Within DFT-r2SCAN, tetragonal Al3C2Zr5 (space group No. 139) is found to have a magnetic moment per atom of 0.00 μ_B/atom.
Within DFT-HSE06, the (001) surface of Ba2SrTeO6 (space group C2/m) (ending in half a plane of Sr over O, from the bulk band edges) is found to have a valence band maximum below the vacuum level of 3.95 eV.
Within r2SCAN with spin–orbit coupling, hexagonal BaSiZn (space group No. 194) (remark: The undoped crystal's own electrons and holes change the coefficient by 10 μV/K or more up to 10²¹ per cm³ at 300 K, up to 10²¹ at 600 K and up to 10²¹ at 900 K, and the second set's often at heavier doping and lower temperature too. Those values, of which some even have their sign reversed, hang on the overlap, and on giving electrons and holes the same relaxation time. r2SCAN can close a real gap. HSE06 gives these bands no gap) is found to have a S_a (undoped, 300 K) of 2 uV/K, a S_a (undoped, 600 K) of 6 uV/K, a S_a (undoped, 900 K) of 12 uV/K, a Seebeck coefficient along c at zero doping and T = 300 K of -31 uV/K, a Seebeck coefficient along c at zero doping and T = 600 K of -57 uV/K and a Seebeck coefficient along c at zero doping and T = 900 K of -74 uV/K.
The H interstitial in triclinic Ca4N4Zr (space group No. 2) was studied in the study of a defect in HSE06 (on r2SCAN+rVV10's structures), where its HSE06 acceptor ionisation energy of the defect, measured from the top of the valence band equals 1.70 eV, its distance of the deepest charge transition level from the closer band edge, calculated with HSE06 equals 0.47 eV and its interstitial H donor level below the CBM (HSE06) equals 0.47 eV.
Within DFT-HSE06, interfacial tellurium impurity on germanium lattice sites, NiGe(001) on Ge(001) (incorporated dose: 1.03x10^14 at/cm2) (remark: the Fermi level reaches a band edge; a coarse k-mesh; an idealized interface; the same calculation in r2SCAN failed its lab check) is found to have a ΔSBH for electrons (doped − undoped) of -0.03 eV.
Within DFT-r2SCAN, the (0 1 0) orthorhombic Al2MgPdPt2Zr3 surface (space group No. 38) (Al termination above Pt) is found to have an E_vac − E_F of 4.59 eV.
Within DFT-r2SCAN, In2GeS (space group R-3m) is found to have an atomic volume of 22.5 Å³ per atom.
tetragonal AuLa2LiO2Te2 (space group No. 115) was studied in DFT-PBEsol, where its θ_D from elastic constants equals 248.2 K.
Within DFT-r2SCAN, rhombohedral HgIn (space group No. 166) is found to have a DOS at the Fermi level of 0.43 per eV per atom.
Within HSE06+BSE, ceria (cerium dioxide) (space group No. 225) (remark: doubtful) is found to have a binding energy E_bind of the lowest momentum-direct exciton of 0.425 eV, a lowest bright exciton energy of 3.247 eV and an index of refraction at 589 nm (excitons included) of 2.723. As measured, CeO2 (Fm-3m) has a refractive index of 2.18 (at 550 nm).
BiAuOSe (space group Cmme) was studied in rev-vdW-DF2, where its calculated band gap equals 0.00 eV.
Within DFT-r2SCAN, tetragonal PdTi2Zr (space group No. 123) is found to have a Zr 4d PDOS at E_F (states/eV/Zr atom) of 0.51, a Ti 3d PDOS at E_F (states/eV/Ti atom) of 1.24 and a Pd 4d PDOS at E_F (states/eV/Pd atom) of 0.20.